Computed values

HSE06 predicts that ZnBe3Te4 (space group P-43m) (temperature: 300) has a lattice thermal conductivity in its best direction at 300 K by the Boltzmann equation in HSE06 of 25.66 W/(m K), a mean lattice thermal conductivity with one isotope of each element at 300 K by the Boltzmann equation in HSE06 of 29.16 W/(m K), a share of the heat-carrying phonons' scattering that is by four-phonon collisions at 300 K by the Boltzmann equation in HSE06 of 8.0 %, a free path beyond which half of the heat is carried at 300 K by the Boltzmann equation in HSE06 of 160.7 nm, a lattice thermal conductivity along a at 300 K by the Boltzmann equation in HSE06 of 25.66 W/(m K) and a lattice thermal conductivity along b at 300 K by the Boltzmann equation in HSE06 of 25.66 W/(m K). HSE06 gives Ca2HfO4 (space group Pbam) (temperature: 300) a lattice thermal conductivity in its best direction at 300 K by the Boltzmann equation in HSE06 of 13.97 W/(m K), a mean lattice thermal conductivity with one isotope of each element at 300 K by the Boltzmann equation in HSE06 of 8.74 W/(m K), a share of the heat-carrying phonons' scattering that is by four-phonon collisions at 300 K by the Boltzmann equation in HSE06 of 5.7 %, a free path beyond which half of the heat is carried at 300 K by the Boltzmann equation in HSE06 of 23.3 nm, a lattice thermal conductivity along a at 300 K by the Boltzmann equation in HSE06 of 6.22 W/(m K) and a lattice thermal conductivity along b at 300 K by the Boltzmann equation in HSE06 of 5.82 W/(m K). Measurements on ZnSiAs2 (I-42d) find a thermal conductivity of 0.14 W/(cm K) (300 K). HSE06 gives chalcopyrite ZnSiAs2 (space group I-42d) (temperature: 300) a lattice thermal conductivity in its best direction at 300 K by the Boltzmann equation in HSE06 of 21.24 W/(m K), a mean lattice thermal conductivity with one isotope of each element at 300 K by the Boltzmann equation in HSE06 of 21.85 W/(m K), a share of the heat-carrying phonons' scattering that is by four-phonon collisions at 300 K by the Boltzmann equation in HSE06 of 9.1 %, a free path beyond which half of the heat is carried at 300 K by the Boltzmann equation in HSE06 of 271.6 nm, a lattice thermal conductivity along a at 300 K by the Boltzmann equation in HSE06 of 21.24 W/(m K) and a lattice thermal conductivity along b at 300 K by the Boltzmann equation in HSE06 of 21.24 W/(m K). HSE06 gives Ag2HgSnTe4 (space group I-42m) (temperature: 300) (remark: k-mesh untested) a lattice thermal conductivity in its best direction at 300 K by the Boltzmann equation in HSE06 of 1.20 W/(m K), a mean lattice thermal conductivity with one isotope of each element at 300 K by the Boltzmann equation in HSE06 of 1.19 W/(m K), a lattice thermal conductivity along a at 300 K by the Boltzmann equation in HSE06 of 1.20 W/(m K), a lattice thermal conductivity along b at 300 K by the Boltzmann equation in HSE06 of 1.20 W/(m K) and a lattice thermal conductivity along c at 300 K by the Boltzmann equation in HSE06 of 1.15 W/(m K).